[PET-OMAD-S (machine-learned potential)] Li₂ZnSi (F-43m): isotropic shear modulus μ (Hill approximation) = 40.05 GPa, VRH Young's modulus = 97.93 GPa, C11 = 86.70 GPa, C12 = 44.87 GPa, C44 = 61.78 GPa, Voigt-Reuss-Hill Poisson ratio ν_VRH = 0.223
[r2SCAN] Hf₄AuZn (P4/mmm): DOS(E_F) = 0.55 per eV per atom
[r2SCAN] Hf₂Ni₂Cu₃ (C2/m): Fermi-level density of states g(E_F) in the presence of SOC = 0.60 per eV per atom, SOC-corrected cohesive energy = 4.98 eV atom⁻¹
[r2SCAN+rVV10] Ca₃SbP (Pmmn), at 300 K: median phonon MFP for thermal transport = 7.1 nm, v_median of heat-carrying phonons = 2.4 km/s, median phonon scattering time for heat-carrying modes = 3.5 ps